CoNaF3 in Cmcm, #63
functional: r2SCAN+U
electric field gradient (EFG) Vzz at sodium nuclei: 0.39 ×10²¹ V/m²
Na quadrupolar asymmetry parameter ηQ: 0.05
absolute value of the nuclear quadrupole coupling constant of sodium: 0.974 MHz
highest Na NQR frequency: 0.487 MHz
electric field gradient (EFG) Vzz at cobalt nuclei: 9.33 ×10²¹ V/m²
Co quadrupolar asymmetry parameter ηQ: 0.70

Zr2Ni2In in P42/mnm
functional: DFT (r2SCAN)
electric field gradient (EFG) Vzz at nickel nuclei: 4.41 ×10²¹ V/m²
Ni quadrupolar asymmetry parameter ηQ: 0.73
absolute value of the nuclear quadrupole coupling constant of nickel: 17.3 MHz
highest Ni NQR frequency: 9.36 MHz
electric field gradient (EFG) Vzz at indium nuclei: 11.3 ×10²¹ V/m²
In quadrupolar asymmetry parameter ηQ: 0.00

Au3Zn2Sn2 in C2/m
functional: DFT (r2SCAN)
electric field gradient (EFG) Vzz at zinc nuclei: 4.58 ×10²¹ V/m²
Zn quadrupolar asymmetry parameter ηQ: 0.02
absolute value of the nuclear quadrupole coupling constant of zinc: 13.5 MHz
highest Zn NQR frequency: 4.05 MHz
electric field gradient (EFG) Vzz at tin nuclei: 5.40 ×10²¹ V/m²
Sn quadrupolar asymmetry parameter ηQ: 0.01

AuSr2Ba in R3m, #160
functional: DFT (r2SCAN)
electric field gradient (EFG) Vzz at barium nuclei: -1.21 ×10²¹ V/m²
Ba quadrupolar asymmetry parameter ηQ: 0.00
absolute value of the nuclear quadrupole coupling constant of barium: 6.93 MHz
highest Ba NQR frequency: 3.46 MHz

AuPtPdMg in Pmmm, #47
functional: DFT (r2SCAN)
electric field gradient (EFG) Vzz at magnesium nuclei: 0.49 ×10²¹ V/m²
Mg quadrupolar asymmetry parameter ηQ: 0.77
absolute value of the nuclear quadrupole coupling constant of magnesium: 2.37 MHz
highest Mg NQR frequency: 0.652 MHz
electric field gradient (EFG) Vzz at palladium nuclei: -3.85 ×10²¹ V/m²
Pd quadrupolar asymmetry parameter ηQ: 0.40

BiBa4AsBr2 in P2/m, #10
functional: r2SCAN+rVV10
electric field gradient (EFG) Vzz at bismuth nuclei: 12.4 ×10²¹ V/m²
Bi quadrupolar asymmetry parameter ηQ: 0.26
absolute value of the nuclear quadrupole coupling constant of bismuth: 126 MHz
highest Bi NQR frequency: 21.0 MHz
electric field gradient (EFG) Vzz at arsenic nuclei: 3.42 ×10²¹ V/m²
As quadrupolar asymmetry parameter ηQ: 0.36

Sr2Li3Br7 in Cmc21, #36
functional: r2SCAN+rVV10
electric field gradient (EFG) Vzz at strontium nuclei: 4.52 ×10²¹ V/m²
Sr quadrupolar asymmetry parameter ηQ: 0.65
absolute value of the nuclear quadrupole coupling constant of strontium: 33.3 MHz
highest Sr NQR frequency: 5.36 MHz

Ag2MnV2Se6 in C2/m
functional: DFT (r2SCAN)
electric field gradient (EFG) Vzz at vanadium nuclei: -0.57 ×10²¹ V/m²
V quadrupolar asymmetry parameter ηQ: 0.38
absolute value of the nuclear quadrupole coupling constant of vanadium: 0.717 MHz
highest V NQR frequency: 0.151 MHz

high-temperature LaBO3
functional: DFT (r2SCAN)
electric field gradient (EFG) Vzz at lanthanum nuclei: -10.6 ×10²¹ V/m²
La quadrupolar asymmetry parameter ηQ: 0.16
absolute value of the nuclear quadrupole coupling constant of lanthanum: 52.8 MHz
highest La NQR frequency: 11.3 MHz
electric field gradient (EFG) Vzz at boron nuclei: 2.67 ×10²¹ V/m²
B quadrupolar asymmetry parameter ηQ: 0.02

BaCaZn2Si2 in P-3m1
functional: DFT (r2SCAN)
electric field gradient (EFG) Vzz at barium nuclei: -7.53 ×10²¹ V/m²
Ba quadrupolar asymmetry parameter ηQ: 0.00
absolute value of the nuclear quadrupole coupling constant of barium: 43.0 MHz
highest Ba NQR frequency: 21.5 MHz
electric field gradient (EFG) Vzz at calcium nuclei: -0.08 ×10²¹ V/m²
Ca quadrupolar asymmetry parameter ηQ: 0.00

CuCN2 in Cmcm, #63
functional: DFT (r2SCAN)
electric field gradient (EFG) Vzz at nitrogen nuclei: -2.60 ×10²¹ V/m²
N quadrupolar asymmetry parameter ηQ: 0.05
absolute value of the nuclear quadrupole coupling constant of nitrogen: 1.28 MHz
highest N NQR frequency: 0.980 MHz

InZnON in Pmc21, #26
functional: DFT (r2SCAN)
electric field gradient (EFG) Vzz at nitrogen nuclei: 1.26 ×10²¹ V/m²
N quadrupolar asymmetry parameter ηQ: 0.97
absolute value of the nuclear quadrupole coupling constant of nitrogen: 0.622 MHz
highest N NQR frequency: 0.618 MHz

Rh6IrPd in C2/m
functional: DFT (r2SCAN)
electric field gradient (EFG) Vzz at palladium nuclei: 0.65 ×10²¹ V/m²
Pd quadrupolar asymmetry parameter ηQ: 0.56
absolute value of the nuclear quadrupole coupling constant of palladium: 10.5 MHz
highest Pd NQR frequency: 2.97 MHz

CdGdFrTe3 in Cmcm, #63
functional: r2SCAN+rVV10
electric field gradient (EFG) Vzz at cadmium nuclei: -5.21 ×10²¹ V/m²
Cd quadrupolar asymmetry parameter ηQ: 0.31

ordered Hf1.5Ti1.5Al in Pmmm, #47
functional: DFT (r2SCAN)
electric field gradient (EFG) Vzz at aluminum nuclei: -0.30 ×10²¹ V/m²
Al quadrupolar asymmetry parameter ηQ: 0.49
absolute value of the nuclear quadrupole coupling constant of aluminum: 1.07 MHz
highest Al NQR frequency: 0.307 MHz

Mn4CuZnN2 in Amm2
functional: DFT (r2SCAN)
electric field gradient (EFG) Vzz at copper nuclei: 2.09 ×10²¹ V/m²
Cu quadrupolar asymmetry parameter ηQ: 0.44
absolute value of the nuclear quadrupole coupling constant of copper: 11.1 MHz
highest Cu NQR frequency: 5.75 MHz
electric field gradient (EFG) Vzz at zinc nuclei: -4.97 ×10²¹ V/m²
Zn quadrupolar asymmetry parameter ηQ: 0.04

C8H12Cl4N4Sn in P21/c, #14
functional: r2SCAN+rVV10
electric field gradient (EFG) Vzz at tin nuclei: -52.8 ×10²¹ V/m²
Sn quadrupolar asymmetry parameter ηQ: 0.09

ZnCo5Ge3 in P63/mcm, #193
functional: DFT (r2SCAN)
electric field gradient (EFG) Vzz at zinc nuclei: -1.48 ×10²¹ V/m²
Zn quadrupolar asymmetry parameter ηQ: 0.00
absolute value of the nuclear quadrupole coupling constant of zinc: 4.36 MHz
highest Zn NQR frequency: 1.31 MHz
electric field gradient (EFG) Vzz at germanium nuclei: 5.83 ×10²¹ V/m²
Ge quadrupolar asymmetry parameter ηQ: 0.11

SrPuO8Se2 in P-1, #2
functional: r2SCAN+U
electric field gradient (EFG) Vzz at strontium nuclei: 6.68 ×10²¹ V/m²
Sr quadrupolar asymmetry parameter ηQ: 0.75
absolute value of the nuclear quadrupole coupling constant of strontium: 49.2 MHz
highest Sr NQR frequency: 7.82 MHz

BiSnSb2 in R-3m, #166
functional: r2SCAN+rVV10
electric field gradient (EFG) Vzz at antimony nuclei: 0.88 ×10²¹ V/m²
Sb quadrupolar asymmetry parameter ηQ: 0.00
absolute value of the nuclear quadrupole coupling constant of antimony: 11.5 MHz
highest Sb NQR frequency: 3.45 MHz

CoVB3 in Cmcm, #63
functional: DFT (r2SCAN)
electric field gradient (EFG) Vzz at vanadium nuclei: 1.14 ×10²¹ V/m²
V quadrupolar asymmetry parameter ηQ: 0.75
absolute value of the nuclear quadrupole coupling constant of vanadium: 1.44 MHz
highest V NQR frequency: 0.290 MHz
electric field gradient (EFG) Vzz at cobalt nuclei: -1.21 ×10²¹ V/m²
Co quadrupolar asymmetry parameter ηQ: 0.44

In3RhMg in Cmcm, #63
functional: DFT (r2SCAN)
electric field gradient (EFG) Vzz at magnesium nuclei: -2.00 ×10²¹ V/m²
Mg quadrupolar asymmetry parameter ηQ: 0.16
absolute value of the nuclear quadrupole coupling constant of magnesium: 9.65 MHz
highest Mg NQR frequency: 2.88 MHz
electric field gradient (EFG) Vzz at rhodium nuclei: -1.51 ×10²¹ V/m²
Rh quadrupolar asymmetry parameter ηQ: 0.66

Zr2CrSrN4 in Cmcm, #63
functional: DFT (r2SCAN)
electric field gradient (EFG) Vzz at strontium nuclei: -4.71 ×10²¹ V/m²
Sr quadrupolar asymmetry parameter ηQ: 0.59
absolute value of the nuclear quadrupole coupling constant of strontium: 34.7 MHz
highest Sr NQR frequency: 5.62 MHz
electric field gradient (EFG) Vzz at chromium nuclei: -2.94 ×10²¹ V/m²
Cr quadrupolar asymmetry parameter ηQ: 0.12

KFr2SbBr6 in Fm-3m, #225
functional: r2SCAN+rVV10
electric field gradient (EFG) Vzz at francium nuclei: 0.00 ×10²¹ V/m²
electric field gradient (EFG) Vzz at potassium nuclei: 0.00 ×10²¹ V/m²
electric field gradient (EFG) Vzz at antimony nuclei: 0.00 ×10²¹ V/m²
electric field gradient (EFG) Vzz at bromine nuclei: 21.3 ×10²¹ V/m²
Br quadrupolar asymmetry parameter ηQ: 0.00
absolute value of the nuclear quadrupole coupling constant of bromine: 159 MHz

Cu2Co7Zr3 in R-3m, #166
functional: DFT (r2SCAN)
electric field gradient (EFG) Vzz at copper nuclei: -5.22 ×10²¹ V/m²
Cu quadrupolar asymmetry parameter ηQ: 0.00
absolute value of the nuclear quadrupole coupling constant of copper: 27.8 MHz
highest Cu NQR frequency: 13.9 MHz

Pt6Rh5Mo in Immm, #71
functional: DFT (r2SCAN)
electric field gradient (EFG) Vzz at molybdenum nuclei: -0.85 ×10²¹ V/m²
absolute value of the nuclear quadrupole coupling constant of molybdenum: 0.454 MHz
highest Mo NQR frequency: 0.136 MHz

WCrSr2O6 in I4/mmm, #139
functional: r2SCAN+U
electric field gradient (EFG) Vzz at strontium nuclei: -1.73 ×10²¹ V/m²
Sr quadrupolar asymmetry parameter ηQ: 0.00
absolute value of the nuclear quadrupole coupling constant of strontium: 12.8 MHz
highest Sr NQR frequency: 2.13 MHz
electric field gradient (EFG) Vzz at chromium nuclei: 1.15 ×10²¹ V/m²
Cr quadrupolar asymmetry parameter ηQ: 0.00

VSnKCl6 in P312, #149
functional: r2SCAN+U+rVV10
electric field gradient (EFG) Vzz at potassium nuclei: -0.30 ×10²¹ V/m²
K quadrupolar asymmetry parameter ηQ: 0.00
absolute value of the nuclear quadrupole coupling constant of potassium: 0.433 MHz
highest K NQR frequency: 0.216 MHz
electric field gradient (EFG) Vzz at tin nuclei: 3.62 ×10²¹ V/m²
Sn quadrupolar asymmetry parameter ηQ: 0.00

ThK2S3 in C2/m, #12
functional: r2SCAN+rVV10
electric field gradient (EFG) Vzz at thorium nuclei: 6.28 ×10²¹ V/m²
Th quadrupolar asymmetry parameter ηQ: 0.26
absolute value of the nuclear quadrupole coupling constant of thorium: 472 MHz
highest Th NQR frequency: 140 MHz

Sn2Fe2Sr in Pmmn, #59
functional: DFT (r2SCAN)
electric field gradient (EFG) Vzz at strontium nuclei: -1.83 ×10²¹ V/m²
Sr quadrupolar asymmetry parameter ηQ: 0.35
absolute value of the nuclear quadrupole coupling constant of strontium: 13.5 MHz
highest Sr NQR frequency: 2.22 MHz
electric field gradient (EFG) Vzz at iron nuclei: 4.40 ×10²¹ V/m²
Fe quadrupolar asymmetry parameter ηQ: 0.52

BiSr2KF8 in I4/mmm, #139
functional: DFT (r2SCAN)
electric field gradient (EFG) Vzz at fluorine nuclei: 3.95 ×10²¹ V/m²
F quadrupolar asymmetry parameter ηQ: 0.38

Pt3NiSr2Ge4 in P-4m2, #115
functional: DFT (r2SCAN)
electric field gradient (EFG) Vzz at strontium nuclei: 1.72 ×10²¹ V/m²
Sr quadrupolar asymmetry parameter ηQ: 0.41
absolute value of the nuclear quadrupole coupling constant of strontium: 12.7 MHz
highest Sr NQR frequency: 2.08 MHz
electric field gradient (EFG) Vzz at nickel nuclei: 0.39 ×10²¹ V/m²
Ni quadrupolar asymmetry parameter ηQ: 0.00